Computed values

| Crystal | Space group | Functional | Remark | Result |
|---|---|---|---|---|
| Nb<sub>2</sub>CSn MAX phase | P6<sub>3</sub>/mmc | PET-MAD-S 1.6 (machine-learned potential) | without LO-TO splitting | highest-frequency Γ mode without LO–TO splitting 551 1/cm |
| delafossite LaCuO<sub>2</sub> | R-3m | DFT (PBE) | - | calculated bandgap energy 2.50 eV |